Calculated properties

According to r²SCAN, Sc2Au8Zn (Immm) has a formation energy from the elements of -0.50 eV/atom. According to HSE06, WTa$_2$N$_3$ (Amm2, No. 38) (remark: doubtful: it includes the strain energy of another functional's geometry) has a formation energy from the elements of -0.86 eV/atom. According to WC, AlGa$_3$SbP$_2$N (Pmm2, No. 25) has a formation energy from the elements of -0.35 eV/atom. According to r2SCAN+U+rVV10, MnAgRbBr$_6$ (P312, No. 149) has a formation energy from the elements of -0.89 eV/atom.